DFT results

Q: What does r2SCAN meta-GGA give for Ca4PCl5 (space group C2/m) (+2% uniaxial deformation along [100])?
A: The maximum first-shell bond length around calcium is 2.927 angstrom and the mean lateral strain ε_lat is -0.352 %.